Calculated properties

r2SCAN+rVV10 run on monoclinic Rb5US6 [C2/m] finished: μ_U = -0.20 μ_B
r2SCAN meta-GGA run on hexagonal ScFe4B [P6/mmm] finished: μ_B = -0.18 μ_B
r2SCAN+rVV10 run on CsPuCl14 [C2] finished: μ_Pu = 3.12 μ_B
r2SCAN+U run on monoclinic AmWO4 [C2/c] finished: μ_Am = 5.53 μ_B, μ_W = 0.40 μ_B
r2SCAN meta-GGA run on tetragonal Fe4CoRh3 [P4/mmm] finished: μ_Co = 1.99 μ_B
r2SCAN meta-GGA run on orthorhombic RbMnHfS3 [Cmcm] finished: μ_Mn = 3.68 μ_B, μ_Hf = -0.19 μ_B
r2SCAN+rVV10 run on orthorhombic RbNpCl2F6 [Immm] finished: μ_Np = 1.77 μ_B
r2SCAN+U run on rhombohedral Ra4GdMn3O12 [R-3m] finished: μ_Gd = 6.79 μ_B